[DFT-PBE] PrRe2B6 (space group Immm): cell volume = 188.3 Å³, number of formula units Z = 2, volume per atom = 10.46 Å³
[r2SCAN+rVV10] Hg7Cd8ReTe8S8 (space group P1): cell volume (Z = 1) = 929.3 Å³
[revPBE+D3] Mn2SiO4 (space group Pnma) (remark: D3 may have made this false): cell volume (28 atoms) = 320.9 Å³, volume per atom = 11.46 Å³
[MACE-MPA-0 (machine-learned potential)] Ga4TeSeS2 (space group Amm2): cell volume = 786.5 Å³, number of formula units Z = 4, volume per atom = 24.58 Å³
[r2SCAN+rVV10] ZnV2Ga4 (space group I4/mmm): cell volume = 212.0 Å³, number of atoms in the cell = 14, volume per atom = 15.15 Å³
[r2SCAN+rVV10] Sc6CoSb2 (space group P-62m): cell volume = 195.3 Å³, number of atoms in the cell = 9
[DFT-HSE06] Li3Nb4Ru3RhGe4 (space group P-43m): cell volume (15 atoms) = 218.6 Å³, volume per atom = 14.57 Å³
[HSE06+D3] B2 TiOs (space group Pm-3m): cell volume = 27.90 Å³, number of atoms in the cell = 2, volume per atom = 13.95 Å³
[r2SCAN+rVV10] C12H13N3 (space group P-1): cell volume = 496.2 Å³, number of atoms in the cell = 56
[r2SCAN+U] Li3Mn8O16 (space group Pm): cell volume = 557.3 Å³, number of formula units Z = 2
[r2SCAN+rVV10] Be(N3)2 (space group P42/m): cell volume (14 atoms) = 181.6 Å³
[DFT-r2SCAN] CuBS2 (space group I-42d): cell volume = 225.0 Å³, number of atoms in the cell = 16